DFT results

According to r²SCAN, interstitial He in KAlTaO3F3 [Ima2] (remark: in a cell of 18 atoms) has a binding energy E<sub>b</sub> of one inserted He atom of -0.14 eV and a relaxation volume of one He interstitial of 2.8 Å^3. At the MS2 level, interstitial He in Lu6Os6Ga16Si [Fm-3m] (remark: in a cell of 29 atoms) shows a binding energy E<sub>b</sub> of one inserted He atom of -0.69 eV and a relaxation volume of one He interstitial of 11.1 Å^3.